formula, symmetry, functional, colour CIELAB (L*), colour CIELAB (a*), colour CIELAB (b*), colour CIELAB (C*)
Sc2Rh4GaSn, R-3m, DFT (r2SCAN), 71, 8, 0.00, 8